1. cubic Ca4LiB3N6 (space group Im-3m), at 600 K: r2SCAN meta-GGA isotopically pure κph 2.4 W/m·K, lattice thermal conductivity including grain-boundary scattering (100 nm grains) 2.1 W/m·K, ρc_v 2.85 MJ/(m³ K)
2. cubic Fe4Cu3LaO12 (space group Im-3), at 600 K: r²SCAN+U isotopically pure κph 6.4 W/m·K, ρc_v 3.77 MJ/(m³ K), heat-capacity-weighted anharmonic linewidth-to-frequency ratio in percent 2.9, percentage ratio of third-order to harmonic forces under classical thermal sampling 20
3. Ca3N2 (space group Ia-3), at 300 K: r2SCAN meta-GGA isotopically pure κph 6.9 W/m·K, ρc_v 1.92 MJ/(m³ K), heat-capacity-weighted anharmonic linewidth-to-frequency ratio in percent 2.2, percentage ratio of third-order to harmonic forces under classical thermal sampling 15